Calculated properties

Crystal, Symmetry, Theory, Result
C26H24N6O8, "P-1, no. 2", r2SCAN+rVV10, occupation n_2p per C atom 2.7; centre of gravity of the occupied C 2p states with respect to the top of the valence band -4.88 eV; occupation n_1s per H atom 0.7; centre of gravity of the occupied H 1s states with respect to the top of the valence band -5.91 eV; occupation n_2p per O atom 4.5; centre of gravity of the occupied O 2p states with respect to the top of the valence band -2.83 eV
C5H3BrO2, "Pna2_1, no. 33", r2SCAN+rVV10, occupation n_4p per Br atom 5.0; centre of gravity of the occupied Br 4p states with respect to the top of the valence band -2.54 eV
NiRh6Ir, "C2/m, no. 12", DFT (r2SCAN), occupation n_3d per Ni atom 8.7; Ni 3d-band center vs. EF (occupied states) -2.03 eV; occupation n_4d per Rh atom 8.2; Rh 4d-band center vs. EF (occupied states) -3.18 eV; occupation n_5d per Ir atom 7.8; Ir 5d-band center vs. EF (occupied states) -3.71 eV
Cs2LiMnO4, "Cmc2_1, no. 36", r2SCAN+U, occupation n_5p per Cs atom 5.9; centre of gravity of the occupied Cs 5p states with respect to the top of the valence band -7.79 eV; occupation n_3d per Mn atom 4.8; centre of gravity of the occupied Mn 3d states with respect to the top of the valence band -4.23 eV; occupation n_2p per O atom 5.0; centre of gravity of the occupied O 2p states with respect to the top of the valence band -2.76 eV